DFT results

r2SCAN+U predicts that tetragonal Mn<sub>2</sub>La<sub>2</sub>SrO<sub>7</sub> (#139) has an interband ε2 (0.5 eV) of 3.0, an interband ε2 (0.75 eV) of 3.9, an interband ε2 (1 eV) of 2.6, an interband ε2 (1.25 eV) of 3.1, an interband ε2 (1.5 eV) of 9.6 and an interband ε2 (2 eV) of 2.6.